According to HSE06 + spin-orbit coupling, electrons as charge carriers in InCu<sub>3</sub>BaS<sub>4</sub> (Ama2) has a Seebeck coefficient at 900 K (doping 1e+18 per cm³) of -472 μV/K, a Seebeck coefficient at 900 K (doping 1e+19 per cm³) of -278 μV/K and a Seebeck coefficient at 900 K (doping 1e+20 per cm³) of -113 μV/K. According to r2SCAN + spin-orbit coupling, holes in monoclinic InSe (C2/m) has a Seebeck coefficient at 900 K (doping 1e+18 per cm³) of 620 μV/K, a Seebeck coefficient at 900 K (doping 1e+19 per cm³) of 425 μV/K, a Seebeck coefficient at 900 K (doping 1e+20 per cm³) of 239 μV/K and a Seebeck coefficient at 900 K (doping 1e+21 per cm³) of 97 μV/K.